DFT (r2SCAN) run on Rb2PdC2 (space group P-3m1) finished: average Bader volume per Rb atom = 30.5 Å^3, average Bader volume per Pd atom = 34.3 Å^3, average Bader volume per C atom = 17.8 Å^3
r2SCAN+rVV10 run on Cmc21 Si2N2O(110) on R-3m B6O(0001) finished: interface separation energy = 2.79 J/m2, shortest interatomic distance across the interface = 1.50 Å, interface dipole Δ = -0.23 eV